## Bi5AgSr8 (I-4)
r2SCAN+SOC results
valence-band spin-splitting energy: 18 meV
spin-splitting parameter α of the valence band: 0.26 eV Å
conduction-band spin splitting: 38 meV

## InAuPdMn (F-43m), 197Au Mössbauer resonance
r2SCAN results
Au Mössbauer ΔE_Q: 0.00 mm/s